Calculated properties

r2SCAN predicts that silver fluoride (Ag3F8) [P2_1/c, No. 14] has a bulk modulus of 28 GPa. PBEsol gives lithium silver scandium selenide (LiAgSc2Se4) [I-4, No. 82] a low-frequency dielectric constant of 9.0. r2SCAN with HSE06 band edges predicts that a B-for-Si substitution in SiO2 (silicon(IV) oxide) [Cc, No. 9] (on the 4a site, fractional coordinates 0, 0.13, 0) (remark: further charges may be stable) has a zero-phonon line energy E_ZPL for capture of an electron by the defect with charge 0 of 4.34 eV, a relaxation energy E_rel (electron capture, initial charge 0) of 1.60 eV, an average phonon energy for electron capture in charge state 0 of 100 meV, a lower bound on the HR factor for electron capture at charge 0 of 16.0, a classical barrier height Eb for radiationless electron capture at defect charge 0 of 1.17 eV and an emission peak energy for radiative electron capture in charge state 0 of 2.74 eV. HSE06 predicts that CsUOBr4 [C2/m, No. 12] has a calculated Eg of 3.12 eV. PET-OMAD-S (machine-learned potential) gives ordered GaAs0.8Sb0.2 [R3m, No. 160] (pressure: 6 GPa) a wavenumber of the lowest-lying optical phonon at the Brillouin zone centre (negative if imaginary) of 33.77 cm-1. PBEsol gives BaBi intermetallic [P-6m2, No. 187] a ΔEf of -0.88 eV atom⁻¹. HSE06 with r2SCAN's spin-orbit shift predicts that In2Se3-oct/WSTe bilayer (remark: unreliable, as it has next to no gap) has a calculated band gap Eg of the bottom layer of 1.649 eV and a calculated band gap Eg of the top layer of 1.504 eV. HSE06+SOC predicts that Bi3InS6 [Cmc21] has an undoped electrical conductivity over relaxation time at 900 K of 0.0018 ×10¹⁸ per Ω m s.